Calculations on Sr4YSc7O16 (Pm) (at 4 GPa) with r²SCAN+D3(BJ)-ATM yield an average ε∞ of 4.162 and a directionally averaged long-wavelength refractive index of 2.040.
Calculations on scandium titanium iron silicide (ScTiFeSi₂) (C2/m) with r2SCAN meta-GGA yield an EFG Vzz (Sc) of -1.55 ×10²¹ V/m², an EFG asymmetry (Sc) of 0.14, an absolute value of eQV_zz/h at the scandium nucleus of 8.25 MHz, a highest pure quadrupole resonance frequency of scandium of 1.76 MHz, an EFG Vzz (Ti) of -3.59 ×10²¹ V/m² and an EFG asymmetry (Ti) of 0.79.
With HSE06+D3, we obtain for MgSb2I2 (R3m) a magnetization M of 0.0 μB per atom.
With HSE06 hybrid DFT, we obtain for a pair made of a Sr dopant on a Zr site and a Sr dopant on a Zr site in m-ZrO₂ (remark: the host may rearrange around Sr_Zr–Sr_Zr(0); shallow levels aren't counted) a highest stable charge state q_max of 0 e.